Simulation summary

Task: estimate the r²SCAN + spin-orbit coupling result for tetragonal iron palladium (FePd) (P4/nmm, #129).
Answer: Pd orbital moment for magnetization along the a axis 0.031 Bohr magnetons

Q: What does r²SCAN + spin-orbit coupling give for tetragonal Ti₃Fe₂Ni (P4/mmm, #123)?
A: The orbital moment of Ni for c-axis magnetisation is 0.011 Bohr magnetons and the Ni orbital moment for magnetization along the a axis is 0.018 Bohr magnetons.

Q: What does r²SCAN + spin-orbit coupling give for FePd2Au (P4/mmm)?
A: The Pd orbital moment for magnetization along the a axis is 0.028 Bohr magnetons.

Task: estimate the r²SCAN + spin-orbit coupling result for tetragonal TiCoRh₄Zn₂ (P4/mmm, #123).
Answer: orbital moment of Co for c-axis magnetisation 0.070 Bohr magnetons and Co orbital moment for magnetization along the a axis 0.068 Bohr magnetons

Q: What does r²SCAN + spin-orbit coupling give for tetragonal Sc₂CoPd (P4/mmm, #123)?
A: The orbital moment of Co for c-axis magnetisation is 0.050 Bohr magnetons and the Co orbital moment for magnetization along the a axis is 0.048 Bohr magnetons.

Task: estimate the r²SCAN + spin-orbit coupling result for Fe2CoAuN (P4/mmm).
Answer: N orbital moment for magnetization along the a axis 0.003 Bohr magnetons

Task: estimate the r²SCAN + spin-orbit coupling result for tetragonal MnPd₂Au (P4/mmm, #123).
Answer: orbital moment of Au for c-axis magnetisation 0.015 Bohr magnetons

Q: What does r²SCAN + spin-orbit coupling give for Ni14PdCu (Amm2)?
A: The Cu orbital magnetic moment (spin quantization axis along b) is 0.003 Bohr magnetons.